Computed values

Compound, Symmetry, System, Method, Result
TiSi2C3, No. 156, "+1.5% biaxial strain parallel to (0001), zero out-of-plane strain", DFT-LDA, calculated smallest direct gap 1.247 eV
Sr2GaTaN4, No. 82, -, DFT (PBE), volume 16.3 Å³/atom
NiCuBe3Zn, No. 160, -, r2SCAN meta-GGA, net magnetic moment 0.00 μB/atom
NbW3, P2/m, -, SevenNet-0 (machine-learned potential), lowest optical phonon at the zone centre (negative if imaginary) 71.12 cm⁻¹
BaCl2, No. 225, lattice parameters set to SrCl2 values, PBE+D3(BJ), Poisson's ratio (Hill average) 0.388; longitudinal speed of sound in a polycrystal 4.307 km/s; transverse speed of sound in a polycrystal 1.845 km/s; elastic Debye temperature 204.4 K
Rb6Po2S, No. 164, -, r2SCAN meta-GGA, net magnetic moment 0.00 μB/atom
Cs2KScF6, No. 225, -, r2SCAN meta-GGA, "electronic permittivity 2.22; lowest optical vibration at Γ 46 cm⁻¹; highest vibration at Γ, with the longitudinal shift 532 cm⁻¹"
"SiO2: α-quartz with 1 Al and 1 H added, and 2 O and 1 Si removed, in charge state +2, structure 74e4de", -, -, r2SCAN meta-GGA, energy from the start -2.14 eV
LaNiCu4, No. 65, -, r2SCAN meta-GGA, net magnetic moment 0.00 μB/atom
InAlN2, R3m, -, rSCAN, hole mass (harmonic mean over directions) 0.421 m_e
Zr3NbFe8, No. 160, -, r2SCAN meta-GGA, root-mean-square Fermi velocity 2.99 10⁵ m/s; excess of the majority spin's squared plasma frequency over the minority's 0.5 eV²
CaAu5, No. 216, -, DFT (PBEsol), volume 19.2 Å³/atom